First-principles data

Q: What does DFT-PBEsol give for Ag6Si (No. 12)?
A: The cell volume V (14 atoms) is 229.0 Å³.

Q: What does DFT-HSE06 give for MoPt2Au2 (No. 164)?
A: The cell volume V (5 atoms) is 80.39 Å³.

Q: What does r2SCAN+D4 give for CrB-type ZrPd?
A: The unit cell volume (8 atoms) is 151.4 Å³.

Task: estimate the DFT-r2SCAN result for Ag3Sn (Pmm2).
Answer: unit cell volume 76.20 Å³ and number of formula units Z 1

Q: What does DFT-r2SCAN give for Gd3Bi2O8 (No. 8)?
A: The unit cell volume is 405.3 Å³, the number of formula units Z is 2 and the volume per atom is 15.59 Å³.

Q: What does DFT-PBEsol give for MgSc2Si2 (No. 127)?
A: The cell volume V (Z = 2) is 181.8 Å³.

Task: estimate the SevenNet-l3i5 (machine-learned potential) result for SrInVF6 (No. 149).
Answer: conventional cell volume (Z = 1) 181.4 Å³

Q: What does DFT-r2SCAN give for RuPtO4 (No. 65)?
A: The volume of the unit cell (Z = 2) is 127.9 Å³ and the volume per atom is 10.65 Å³.

Task: estimate the DFT-PBEsol result for Na2MgGeTe4 (No. 82).
Answer: unit cell volume (16 atoms) 536.2 Å³

Q: What does rVV10 give for NaCa4B3N6 (Im-3m)?
A: The unit cell volume is 382.9 Å³ and the number of atoms in the cell is 28.

Q: What does DFT-r2SCAN give for HfTiZn6 (P4/mmm)?
A: The cell volume (8 atoms) is 122.4 Å³ and the volume per atom is 15.30 Å³.

Q: What does DFT-r2SCAN give for CoCu4In3 (No. 156)?
A: The cell volume V is 130.5 Å³, the number of atoms in the cell is 8 and the volume per atom is 16.31 Å³.

Task: estimate the DFT-r2SCAN result for CaF2-type cobalt disilicide.
Answer: conventional cell volume (12 atoms) 150.1 Å³

Q: What does DFT-HSE06 give for L12 YPd3 (No. 221)?
A: The cell volume V is 68.92 Å³, the number of atoms in the cell is 4 and the volume per atom is 17.23 Å³.

Task: estimate the DFT-PBE result for Ga2SbB3N6 (P3m1).
Answer: volume of the conventional unit cell 114.5 Å³ and number of formula units Z 1

Q: What does DFT-r2SCAN give for Cu4MgO5 (No. 15)?
A: The unit cell volume is 397.2 Å³ and the number of formula units Z is 4.

Task: estimate the TPSS result for L12 AgPt3.
Answer: unit cell volume (4 atoms) 62.46 Å³

Q: What does DFT-r2SCAN give for Ho3N2 (P-3m1)?
A: The conventional cell volume (Z = 1) is 89.05 Å³.

Q: What does r2SCAN+U give for Li2CrTi3O8 (No. 14)?
A: The volume of the unit cell (28 atoms) is 294.0 Å³.

Q: What does DFT-r2SCAN give for MgGa2GeN4 (No. 121)?
A: The unit cell volume is 184.4 Å³, the number of formula units Z is 2 and the volume per atom is 11.53 Å³.

Task: estimate the DFT (LDA) result for gamma-titanium aluminide (No. 123).
Answer: volume of the unit cell 30.55 Å³ and number of formula units Z 1

Q: What does DFT-PBEsol give for BaYAgS2Se (No. 63)?
A: The volume of the unit cell (24 atoms) is 589.8 Å³ and the volume per atom is 24.57 Å³.

Q: What does DFT-r2SCAN give for TaW2Cu (No. 225)?
A: The conventional cell volume is 248.1 Å³ and the number of formula units Z is 4.

Task: estimate the DFT-r2SCAN result for In2Ta4O11 (No. 167).
Answer: unit cell volume (hexagonal axes, 102 atoms) 1286 Å³ and volume per atom 12.61 Å³